Simulation summary

intermetallic CoNi2Cd (P4/mmm, no. 123) by PBEsol → density 9.605 g/cm³, mean distance to the nearest neighbour 2.478 Å, lattice constant a 2.685 Å, lattice constant c 6.923 Å, mean distance from the Cd site to its 12 nearest neighbours 2.723 Å
MgMoN2(10-12) (P63/mmc)/BaTiO3(11-20) (R3m) interface by r2SCAN+rVV10 → work of separation 1.50 J/m², shortest distance across 1.93 Å, interface dipole 0.87 eV
scandium thiophosphate (ScPS4) (P21/c, no. 14) by r2SCAN+rVV10 shifted to the HSE06 gap → refractive index at 589 nm (perpendicular to the bc plane) 2.42, refractive index at 589 nm (along b) 2.53, refractive index at 589 nm (along c) 2.67
glauberite (sodium calcium sulfate) by r2SCAN → electron density of states mass 0.54 m_e, effective density of conduction states at 300 K 9.9e+18 per cm³, distance to the next conduction band 1.35 eV, hole mass 7.0 m_e, hole density of states mass 13 m_e, effective density of valence states at 300 K 1.1e+21 per cm³
C18H14BrNO (P21, no. 4) by r2SCAN+rVV10 → energy above hull 215 meV/atom, cohesive energy 5.21 eV/atom, density 1.65 g/cm³
intermetallic Sc2ZnIn5 (Amm2, no. 38) by r2SCAN → permittivity at 633 nm (ε1) -12, permittivity at 633 nm (ε2) 29
hafnium sulfide Hf2S3 (R-3, no. 148) by r2SCAN → elastic constant (C11) 154 GPa, elastic constant (C12) 40.8 GPa, elastic constant (C13) 64.9 GPa, elastic constant (C33) 144 GPa, elastic constant (C44) 65.2 GPa, elastic constant (C14) -1.3 GPa
BaMg4Ag2 (R-3m) by r2SCAN → permittivity at 633 nm (ε1) -16, permittivity at 633 nm (ε2) 21
L12 YPd3 (Pm-3m, no. 221) by r2SCAN → vibrational free energy (50 K) 23 meV/atom, vibrational free energy (100 K) 18 meV/atom, vibrational free energy (200 K) -5 meV/atom, vibrational free energy (298 K) -40 meV/atom, vibrational free energy (600 K) -191 meV/atom, vibrational free energy (1000 K) -451 meV/atom
intermetallic V2Ni3Ir4 (C2/m, no. 12) by r2SCAN with spin–orbit coupling → spin magnetisation 0.14 T
CuAu2PS4 (P1, no. 1) by r2SCAN → nearest neighbours (P–S) 2.07 Å, nearest neighbours (Cu–S) 2.27 Å, nearest neighbours (Au–S) 2.30 Å
magnesium cadmium tin arsenide MgCdSn2As4 (I-4, no. 82), Co_Sn defect, Wyckoff position 2d (0, 0.5, 0.75), growth conditions most favorable for the defect by r2SCAN+rVV10 with HSE06 band edges → formation energy with Fermi level in mid gap 2.31 eV
intermetallic FeCo15Ni4 (P4/mmm, no. 123) by r2SCAN → states at the Fermi level per eV per atom of its element (Fe 3d) 0.67, states at the Fermi level per eV per atom of its element (Co 3d) 0.73, states at the Fermi level per eV per atom of its element (Ni 3d) 0.66
intermetallic Y4MgNi (F-43m, no. 216) by r2SCAN → mean Bader basin volume (Y) 23.3 Å³, mean Bader basin volume (Mg) 29.1 Å³, mean Bader basin volume (Ni) 32.9 Å³
caesium orthovanadate (Cs3VO4) (Pnma, no. 62) by r2SCAN → mean Bader charge (Cs) 0.85 e, mean Bader charge (V) 2.20 e, mean Bader charge (O) -1.19 e
BaAgPSb (Sb fraction 0.267) (P63/mmc, no. 194), randomly substituted solid solution by r2SCAN+rVV10 → formation energy -0.88 eV per atom
Zn2SnSiN4 (Pmn21, no. 31), Ni_Sn defect, in equilibrium with the host's decomposition products by r2SCAN with HSE06 band edges (remark: further charges may be stable) → formation energy with Fermi level at valence band top (charge +2) 3.48 eV, formation energy with Fermi level at valence band top (charge +1) 3.40 eV, formation energy with Fermi level at valence band top (charge 0) 3.88 eV, formation energy with Fermi level at valence band top (charge -1) 5.02 eV, formation energy with Fermi level at valence band top (charge -2) 7.37 eV
monoclinic gallium sesquioxide, F_O–N_O pair by PBE0 → binding energy (positive if they attract) (F_O(+1) + N_O(+1) → F_O–N_O(+2)) -0.35 eV, binding energy (positive if they attract) (F_O(+1) + N_O(0) → F_O–N_O(+1)) 0.06 eV, binding energy (positive if they attract) (F_O(+1) + N_O(-1) → F_O–N_O(0)) 0.73 eV
AlB2-type niobium diboride (P6/mmm, no. 191) by PBEsol → elastic Debye temperature 883.5 K [observed: Debye temperature 701 K]
SrMo2(PO4)3 (P-1, no. 2) by r2SCAN+U → largest spin moment within a sphere 1.77 μB, best other order less best altermagnet -26 meV per magnetic atom
cubic KY3F10, V_F defect, 48h position, fractional coordinates 0, 0.17, 0.17 by r2SCAN with HSE06 band edges (remark: further charges may be stable) → unpaired electrons (charge +1) 0.00, unpaired electrons (charge 0) 1, unpaired electrons (charge -1) 0.00
La2Zn4GaGe3 (P-4m2) by r2SCAN → quadrupole coupling size (Ga) 39.0 MHz, highest NQR line (Ga) 19.5 MHz
ZnSnSbAs (Cc, no. 9), O_As defect by r2SCAN+rVV10 with HSE06 band edges → unpaired electrons (charge +1) 0.00, unpaired electrons (charge 0) 1, unpaired electrons (charge -1) 0.00
RbIn5S8 (C2/m) by r2SCAN shifted to the HSE06 gap → calculated onset above band gap 0.37 eV, onset of direct absorption at 10 per μm 3.02 eV, direct absorption at 589 nm 0.00 per μm, efficiency of an ideal solar cell 0.5 μm thick by direct absorption 7.6 %
barium indium iridium oxide Ba2InIrO6 (Fm-3m, no. 225) by r2SCAN → log moment slope with log volume 0.06, hydrostatic bulk modulus 159 GPa
intermetallic Ba4InBi8 (Pmm2, no. 25) by r2SCAN+rVV10 → states at the Fermi level per eV per atom of its element (Ba 5d) 0.20, states at the Fermi level per eV per atom of its element (In 5s) 0.10, states at the Fermi level per eV per atom of its element (In 5p) 0.14, states at the Fermi level per eV per atom of its element (Bi 6s) 0.026, states at the Fermi level per eV per atom of its element (Bi 6p) 0.40
SrCu2OSe (Cmcm, no. 63) by r2SCAN → interband ε2 (3 eV) 5.2, interband ε2 (5 eV) 5.7
LaZnSbO (P4/nmm), electrons by HSE06 with spin–orbit coupling → Seebeck coefficient at 300 K (doping 1e+18 per cm³) -338 μV/K, Seebeck coefficient at 300 K (doping 1e+19 per cm³) -158 μV/K, Seebeck coefficient at 300 K (doping 1e+20 per cm³) -42 μV/K
rubidium palladium plutonium telluride RbPdPuTe3 (P21/m, no. 11) by r2SCAN+rVV10 → states at the Fermi level 0.40 per eV per atom
amorphous Te-Ge (49 at.% Ge, balance Te) by r2SCAN+rVV10 (remark: a learned potential made the glass) → harmonic heat capacity (100 K) 0.194 J/(g K), harmonic heat capacity (150 K) 0.220 J/(g K), harmonic heat capacity (200 K) 0.231 J/(g K), harmonic heat capacity (250 K) 0.237 J/(g K), harmonic heat capacity (300 K) 0.240 J/(g K), harmonic heat capacity (400 K) 0.243 J/(g K)
Au4InGeSb2 (Fmmm, no. 69) by r2SCAN → elastic constant (C44) 0.2 GPa, elastic constant (C55) 0.1 GPa, elastic constant (C66) 58.0 GPa
BFCl2 (Cmcm, no. 63), pressurized to 6 GPa by PET-OMat-S+D3(BJ) (machine-learned potential) → volume 16.3 Å³ per atom